Computed values

According to r2SCAN with HSE06 band edges, Mo on As's site in AgCu2AsS4 (I-42m) has a zero phonon line (hole capture at charge 0) of 0.72 eV, a relaxation energy (hole capture at charge 0) of 0.07 eV, an emission peak if radiative (hole capture at charge 0) of 0.65 eV and an emission width at 300 K (hole capture at charge 0) of 0.15 eV.
At the hybrid DFT (HSE06) level, the As vacancy in zinc-blende aluminum arsenide (F-43m) shows a zero phonon line (hole capture at charge 0) of 1.45 eV, a relaxation energy (hole capture at charge 0) of 0.42 eV, a mean phonon energy (hole capture at charge 0) of 26 meV, a lower bound on the Huang Rhys factor (hole capture at charge 0) of 15.9, a classical barrier to nonradiative capture (hole capture at charge 0) of 0.64 eV and an emission peak if radiative (hole capture at charge 0) of 1.03 eV.